compound  space group  system  functional  remark  result
Al2GaN3  No. 8  N antisite on the Ga site (N_Ga), Wyckoff position 2a (0, 0, 0)  r2SCAN with HSE06 band edges  -  (2+/+) CTL above the VBM 0.94 eV; (2+/+) CTL below the CBM 3.74 eV; (+/0) CTL above the VBM 2.31 eV; (+/0) CTL below the CBM 2.37 eV; (0/-) CTL above the VBM 2.76 eV; (0/-) CTL below the CBM 1.92 eV
In2Ra2O5  No. 46  O-site vacancy (V_O), Wyckoff 8c, x = 0.01, y = 0.75, z = 0.25  HSE  further charges may be stable  (2+/+) CTL above the VBM 1.83 eV; (2+/+) CTL below the CBM 0.06 eV; (+/0) CTL above the VBM 1.87 eV; (+/0) CTL below the CBM 0.01 eV
chalcopyrite GaAgSe2  -  Ga self-interstitial (Ga_i)  HSE  further charges may be stable  (+/0) CTL above the VBM 1.42 eV; (+/0) CTL below the CBM 0.01 eV
rutile GeO2  -  H-vacancy pair (H_i–V_O)  HSE  the atom fills the vacancy  (3+/+) CTL above the VBM 1.72 eV; (3+/+) CTL below the CBM 2.02 eV
Na2Te2O5  No. 15  N substituting for O (N_O), 8f (0.15, 0.5, 0.25)  r2SCAN with HSE06 band edges  further charges may be stable  (3+/-) CTL above the VBM 1.06 eV; (3+/-) CTL below the CBM 3.02 eV
anhydrite (CaSO4)  Cmcm  interstitial H  r2SCAN with HSE06 band edges  -  (+/-) CTL above the VBM 4.29 eV; (+/-) CTL below the CBM 3.80 eV
bixbyite Y2O3  -  H-Ge pair (H_i–Ge_Y)  PBE0  some electrons of Ge_Y–H_i(-4) may be the host's own  (2-/4-) CTL above the VBM 5.89 eV
ordered Mg0.25Hg0.75S  No. 215  Mg-site vacancy (V_Mg)  HSE  -  (4+/2+) CTL above the VBM 0.71 eV; (4+/2+) CTL below the CBM 0.66 eV; (2+/0) CTL above the VBM 0.88 eV; (2+/0) CTL below the CBM 0.48 eV; (0/2-) CTL above the VBM 0.95 eV; (0/2-) CTL below the CBM 0.41 eV
TlLiS  No. 129  Mg substituting for Li (Mg_Li)  HSE  -  (+/0) CTL above the VBM 1.51 eV; (+/0) CTL below the CBM 0.00 eV
Li2HPO3·H2O  P21/c  Li vacancy, site 4e at 0.31 0.16 0.44  r2SCAN+rVV10 with HSE06 band edges  further charges may be stable  (0/-) CTL above the VBM 2.31 eV; (0/-) CTL below the CBM 5.61 eV
Ca2Ba3Si2N6  No. 15  Ba antisite on the Ca site (Ba_Ca)  r2SCAN with HSE06 band edges  -  (+/0) CTL above the VBM 0.11 eV; (+/0) CTL below the CBM 2.52 eV; (0/-) CTL above the VBM 2.55 eV
TiMg3BaN4  No. 8  Ti antisite on the Mg site (Ti_Mg), Wyckoff position 2a (0.65, 0, 0.83)  r2SCAN with HSE06 band edges  -  (2+/+) CTL above the VBM 2.44 eV; (2+/+) CTL below the CBM 0.89 eV
Sc6TeO12  No. 148  C substituting for O (C_O), 18f (0.03, 0.19, 0.88)  HSE  -  (-/2-) CTL above the VBM 3.62 eV; (-/2-) CTL below the CBM 1.78 eV
anatase TiO2  No. 141  Y-N pair (Y_Ti–N_O)  HSE  N_O–Y_Ti(+4) has rearranged away from the named sites; N_O–Y_Ti(+4) may not be converged; the host may rearrange around N_O–Y_Ti(+4)  (4+/+) CTL above the VBM 2.07 eV; (4+/+) CTL below the CBM 1.58 eV
c-In2O3  -  B substituting for In (B_In), crystallographic site 24d, x/a = 0.28, y/b = 0, z/c = 0.25  r2SCAN with HSE06 band edges  -  (3+/2+) CTL above the VBM 0.55 eV; (3+/2+) CTL below the CBM 2.04 eV; (+/0) CTL above the VBM 1.08 eV; (+/0) CTL below the CBM 1.52 eV
Cd2Cu2Ba2S5  No. 12  Cd antisite on the Cu site (Cd_Cu)  r2SCAN with HSE06 band edges  -  (-/3-) CTL above the VBM 2.11 eV; (-/3-) CTL below the CBM 0.08 eV